First-principles data

Ti2Mo2CN3 (space group P3m1, no. 156) was studied in PBE, where its unit-cell volume (8 atoms) equals 80.73 Å³.
Within PET-MAD-S 1.6 (machine-learned potential), InGaSb2 (space group Cm, no. 8) is found to have a unit-cell volume of 205.6 Å³ and a number of atoms in the cell of 8.
CSi3 (space group P3m1, no. 156) was studied in PBE, where its volume of the unit cell (4 atoms) equals 60.32 Å³.
Within r2SCAN+rVV10, ZnGeSe3 (space group C222, no. 21) is found to have a conventional cell volume (20 atoms) of 487.4 Å³.
CdMg7O8 (space group P3m1, no. 156) was studied in r2SCAN+D3(BJ), where its unit-cell volume (16 atoms) equals 194.7 Å³ and its volume per atom equals 12.17 Å³.
SnSi9 (space group R3m, no. 160) was studied in GFN1-xTB (tight binding), where its volume of the unit cell (hexagonal axes) equals 684.4 Å³, its number of formula units Z equals 3 and its volume per atom equals 22.81 Å³.
Within r2SCAN, LiMgTaO4 (space group Cmcm, no. 63) is found to have a unit cell volume of 323.1 Å³ and a number of atoms in the cell of 28.
ZrGaAlGe (space group I-4m2, no. 119) was studied in r2SCAN, where its volume of the conventional unit cell equals 137.8 Å³ and its number of formula units Z equals 2.
Within PBEsol, CsSrBiBr6 (space group P-31c, no. 163) is found to have a conventional cell volume (18 atoms) of 785.4 Å³.
Cs2CdZn2O4 (space group C2/m, no. 12) was studied in PBEsol, where its unit cell volume (18 atoms) equals 307.1 Å³.
Al2GaP3O12 (space group C2) was studied in SevenNet-0 (machine-learned potential), where its unit-cell volume (36 atoms) equals 494.1 Å³.
Within PBEsol, MgSn5Se6 (space group C2/m, no. 12) is found to have a unit-cell volume (Z = 2) of 614.0 Å³.
Within PBEsol, CdHg3SSeTe2 (space group Amm2, no. 38) is found to have a cell volume V (16 atoms) of 488.6 Å³.
PtZnF4 (space group I-4) was studied in PBEsol, where its unit cell volume (Z = 2) equals 163.1 Å³ and its volume per atom equals 13.59 Å³.
CaPd2PSb (space group I4mm) was studied in r2SCAN, where its cell volume V equals 196.4 Å³ and its number of atoms in the cell equals 10.
PdAu2O4 (space group P4/m, no. 83) was studied in PBEsol, where its unit cell volume (7 atoms) equals 108.1 Å³.